First-principles data

Within DFT (r2SCAN), Ag$_3$PS$_4$ (silver thiophosphate) (P$\bar{4}$3n) (remark: signs depend on the cell's orientation) is found to have an electrooptic constant r$_{41}$ of -3.63 pm/V. Within r2SCAN and r2SCAN+rVV10, Mg$_2$Cd$_2$Te$_3$Se (C2) (remark: signs depend on the cell's orientation) is found to have an electrooptic constant r$_{63}$ of -1.73 pm/V and an electrooptic constant r$_{22}$ of -0.12 pm/V.